TiAlBr6 [R-3] | r2SCAN (remark: another spin order may be lower) | magnetic moment: 1.00 μB per formula unit
Sr3LuNiO6 [R-3c] | r2SCAN (remark: the magnetic order is undecided) | magnetic moment per formula unit: 1.00 μB
nickel selenate (NiSeO4) [Cmcm] | r2SCAN+U | total magnetic moment: 0.00 μB per formula unit
HfZr3C2 [R-3m] | r2SCAN | total spin moment: 0.00 μB per formula unit
Y4MgS7 [Cm] | r2SCAN+rVV10 | magnetic moment: 0.00 μB per formula unit
HfZrTi2V2Ru2 [P-4m2] | rVV10 (remark: not the ground state) | net moment: 4.1 μB per formula unit
K2V2As2O [I4/mmm] | r2SCAN (remark: the magnetic order is undecided) | total magnetic moment: 3.87 μB per formula unit
Ni4Pd4H [C2/m] | r2SCAN | total magnetic moment: 4.38 μB per formula unit
Ir2VAl [Fm-3m] | LDA (remark: other calculations of this phase find no net moment) | total spin moment: 1.71 μB/formula unit
Ti3TcRh2 [P-3m1] | r2SCAN | total spin moment: 0.00 μB/formula unit
MgNiAg4Si2S8 [Amm2] | PBEsol (remark: another spin order may be lower) | net moment: 1.54 μB per formula unit
LaGdLu2Co4Si4 [Imm2] | HSE06 (remark: doubtful: it relaxed to a cell whose proportions differ from the given one's by over 8%; another spin order may be lower) | net magnetic moment per formula unit: 7.01 μB
PtGaAl [F-43m] | r2SCAN | total magnetic moment per formula unit: 0.00 μB
SrSc2IrO6 [P-3m1] | r2SCAN | total magnetic moment: 0.00 μB/formula unit
LiPdBe2 [Fm-3m] | r2SCAN | net magnetic moment: 0.00 μB/formula unit
YCoTe [F-43m] | r2SCAN | net moment per formula unit: 0.00 μB
KCa7 [Fm-3m] | r2SCAN | magnetic moment: 0.00 μB/formula unit
MgCoSn [P4/nmm] | r2SCAN | magnetic moment: 0.00 μB/formula unit
RbPbCrF6 [P3] | r2SCAN+U | total spin moment: 3.00 μB per formula unit
europium calcium oxyborate (Ca4EuO(BO3)3) [Cm] | r2SCAN | magnetic moment: 6.00 μB/formula unit
TaCo2Ni [I-4m2] | PBEsol | net moment: 1.55 μB/formula unit
HgCdTe2 [R32] | r2SCAN+rVV10 | total spin moment: 0.00 μB per formula unit
Cu5FeO8 [F-43m] | r2SCAN+U | net magnetic moment: 3.00 μB/formula unit
scandium vanadate (ScVO4) [Cmcm] | r2SCAN+rVV10 | total magnetic moment: 0.00 μB/formula unit